Formula & Symmetry & Method & Result \\
\hline
hexagonal GeO$_2$ & - & PET-MAD-S 1.6 (machine-learned potential) & unit cell volume (Z = 3) 123.2 Å³; volume per atom 13.69 Å³ \\
trigonal Sr$_3$STe$_2$ & P-3m1, No. 164 & optB88-vdW & volume of the unit cell 204.0 Å³; number of formula units Z 1 \\
BiInI₂Br₄ & P1 & rVV10 & cell volume V 289.5 Å³; number of formula units Z 1 \\
trigonal GaAlP$_2$ & P3m1, No. 156 & GFN1-xTB (tight binding) & unit-cell volume 175.6 Å³; number of atoms in the cell 8 \\
RbKTa2O6 & Amm2 & GGA-PBEsol & unit cell volume 257.8 Å³; number of formula units Z 2 \\
trigonal Mg$_2$Si$_3$B$_4$F$_{28}$ & P3, No. 143 & r²SCAN & unit cell volume 516.5 Å³; number of formula units Z 1 \\
monoclinic Gd$_4$N$_2$S$_3$ & C2/m, No. 12 & r²SCAN & unit cell volume (18 atoms) 394.7 Å³ \\
In3AlO6 & R-3 & HSE & unit-cell volume (hexagonal axes, 60 atoms) 706.2 Å³ \\
Sc3ZrO6 & P21/m & r²SCAN & cell volume 221.4 Å³; number of formula units Z 2; volume per atom 11.07 Å³ \\
InAlS3 & C2/m & r2SCAN+D3(BJ) & cell volume V (Z = 4) 462.5 Å³ \\
Cu3Au-type Ni$_3$Mn & - & GGA-PBE & unit cell volume (Z = 1) 45.41 Å³ \\
Ru5Co & R32 & GGA-PBEsol & unit-cell volume (hexagonal axes, Z = 3) 230.7 Å³; volume per atom 12.82 Å³ \\